Simulation summary

Within r²SCAN, ZnNi₄O₅ (space group C2/m) is found to have a theoretical density of 6.89 g/cm3, an energy above the convex hull of competing phases of 29 meV per atom and an E_coh of 4.66 eV per atom.

Pd₂Te₃S (space group P3̄m1) was studied in r2SCAN+rVV10, where its theoretical density equals 7.68 g/cm3, its energy above the convex hull of competing phases equals 74 meV per atom, its E_coh equals 3.52 eV per atom and its DOS at the Fermi level equals 0.42 per eV per atom.

Zr₄NiSi₄ (space group C2/m) was studied in r²SCAN, where its theoretical density equals 5.91 g/cm3, its energy above the convex hull of competing phases equals 0 meV per atom, its E_coh equals 6.09 eV per atom and its DOS at the Fermi level equals 0.38 per eV per atom.

Ge₅Se₆ (space group C2/m) was studied in r²SCAN, where its theoretical density equals 5.521 g/cm3, its mean nearest-neighbor separation equals 2.616 angstrom, its cell parameter a equals 6.707 angstrom, its cell length b equals 11.75 angstrom, its unit cell dimension c equals 6.751 angstrom and its angle between the a and c axes of the conventional cell equals 108.8 °.